Computed values

NaCr2Cl6 in C2/m, monoclinic by r2SCAN+U → volume 23.2 Å³/atom
Y4CoGa3 in Pmm2, orthorhombic by r2SCAN+SOC → orbital moments (spins along c, Co) 0.090 μB, orbital moments (spins along a, Co) 0.074 μB
C6H18Cl4MnN2 in P21/c, monoclinic by r2SCAN+rVV10 → mean electron effective mass 19.00 m_e
PbSe(100) grown on BiOCl(001) by r2SCAN+rVV10 → work of separation 0.27 J/m², shortest distance across 3.30 Å
LaPdCd in P-62m, hexagonal by r²SCAN → formation energy -0.73 eV/atom
Rb2Tm2PuS6 in C2/m, monoclinic by r2SCAN+rVV10 → net moment without 4f moments 0.00 μB per formula unit
YTi in Pbcm, orthorhombic by r²SCAN → states at the Fermi level per eV per atom of its element (Y 4d) 0.15, states at the Fermi level per eV per atom of its element (Ti 3d) 0.17
FrGdZnS3 in Cmcm, orthorhombic by r2SCAN+rVV10 → largest spin moment within a sphere 6.96 μB, best other order less best altermagnet -1.5 meV per magnetic atom
Ti3SnO7 in P21/m, monoclinic by r2SCANh → theoretical band gap 2.40 eV
Ag(111) on BaO(110) (rock salt structure) by r2SCAN+rVV10 with HSE06 band edges → electron barrier 1.36 eV
Sr5Al in P4/mmm by r²SCAN → plasma frequency 1.94 eV, rms Fermi velocity 4.72 ×10⁵ m/s, resistivity times mean free path 71.5 ×10⁻¹⁶ Ω m², lowest plasma frequency 0.07 eV, highest plasma frequency 2.38 eV, resistivity times mean free path along best axis 47.8 ×10⁻¹⁶ Ω m²
IrAsS4 in C2/m, monoclinic by r2SCAN+rVV10 → mean electron effective mass 0.25 m_e
alpha-Ga4GeO8 in C2/m, Si on Ga's site, site 4i at 0.46 0 0.28, in the growth that favours it most by r2SCAN with HSE06 band edges → formation energy with Fermi level in mid gap -0.71 eV
Mg3ZnAl3Ge2 in P-62m, hexagonal by r²SCAN → colour CIELAB (L*) 83, colour CIELAB (a*) -1, colour CIELAB (b*) -6, colour CIELAB (C*) 7
W3MoSe6S2 in P3m1, trigonal, negative charge carriers (e⁻) by HSE06+SOC → Seebeck coefficient at 300 K (doping 1e+18 per cm³) -419 μV/K, Seebeck coefficient at 300 K (doping 1e+19 per cm³) -226 μV/K, Seebeck coefficient at 300 K (doping 1e+20 per cm³) -58 μV/K
Ti3Fe4Ga in P4/mmm, tetragonal by r²SCAN → density 6.74 g/cm³
Ce2Ni12As7 in P-6, hexagonal by r²SCAN → nearest neighbours (Ni–As) 2.24 Å, nearest neighbours (Ce–As) 3.02 Å
C12H16O3 in P21, monoclinic by r2SCAN+rVV10 → mean Bader basin volume (C) 9.3 Å³, mean Bader basin volume (H) 5.8 Å³, mean Bader basin volume (O) 15.8 Å³
La8Co3Ag2 in P2/m by r²SCAN → electrons per atom (filled shells, Ag 4d) 9.7, band centre from the Fermi level (filled shells, Ag 4d) -5.21 eV
BaCo(CO3)2 in P-1 by r2SCAN+U → mean field temperature 21 K, Curie Weiss temperature -33 K, magnon bandwidth 4.6 meV, fastest magnon speed 3.1 km/s
ScZrRhCu in F-43m, cubic by r²SCAN → interband ε2 (0.5 eV) 98, interband ε2 (0.75 eV) 62, interband ε2 (1 eV) 31, interband ε2 (1.25 eV) 15, interband ε2 (1.5 eV) 11, interband ε2 (2 eV) 11
MgAgP in F-43m, cubic by r²SCAN → electron Frohlich coupling 0.178, electron polaron binding 6.3 meV, electron polaron mass 0.067 m_e, hole Frohlich coupling 0.465, hole polaron binding 16 meV, hole polaron mass 0.48 m_e
SrY2F8 in C2/m, monoclinic by r2SCAN+rVV10 → volume 13.0 Å³/atom
InSbSe2 in R-3m, (10-14) surface, ending in InSbSe2 over InSbSe2 by r2SCAN+rVV10 → work function 4.01 eV
Fe2CoPtN in P4/mmm, tetragonal by r²SCAN → site moments (Fe) 2.77 μB, site moments (Co) 1.50 μB, site moments (Pt) 0.43 μB, site moments (N) 0.05 μB
zinc-blende MgSe in F-43m, holes by HSE06+SOC → Seebeck coefficient at 900 K (doping 1e+18 per cm³) 770 μV/K, Seebeck coefficient at 900 K (doping 1e+19 per cm³) 572 μV/K, Seebeck coefficient at 900 K (doping 1e+20 per cm³) 376 μV/K, Seebeck coefficient at 900 K (doping 1e+21 per cm³) 197 μV/K
Ba2Au3SnSb4 in P-4m2, tetragonal by r2SCAN+rVV10 → interband ε2 (3 eV) 14, interband ε2 (5 eV) 6.2
Fr2S2 in Immm, orthorhombic by r2SCAN+rVV10 → vibrational free energy (50 K) 18 meV/atom, vibrational free energy (100 K) 7 meV/atom, vibrational free energy (200 K) -29 meV/atom, vibrational free energy (298 K) -77 meV/atom, vibrational free energy (600 K) -266 meV/atom, vibrational free energy (1000 K) -576 meV/atom
Ta3Nb2Rh in P4/mmm, tetragonal by r²SCAN → density of states within about 0.2 eV of the Fermi level 0.779 states/eV per atom
La3Rh2Cu2Ge2Si2 in Immm, orthorhombic by r²SCAN → electrons per atom (filled shells, La 5d) 2.2, band centre from the Fermi level (filled shells, La 5d) -2.46 eV, electrons per atom (filled shells, La 4f) 0.2, band centre from the Fermi level (filled shells, La 4f) -1.97 eV, electrons per atom (filled shells, Rh 4d) 8.3, band centre from the Fermi level (filled shells, Rh 4d) -3.29 eV
Cu3Ti(PO4)4 in Pm, monoclinic by r²SCAN → mean electron effective mass 1.20 m_e
AgCrTiS4 in I212121, at 300 K by r²SCAN → median free path (heat carriers) 24 nm, median speed (heat carriers) 2.2 km/s, median lifetime (heat carriers) 10 ps